{"compound": "Au1 Mn3 N1", "space_group": "Pm-3m", "method": "r²SCAN", "absolute Raman efficiency of the dominant peak [×10⁻⁹ per cm per sr]": 0, "Raman scattering efficiency dS/dΩ summed over all modes [×10⁻⁹ per cm per sr]": 0}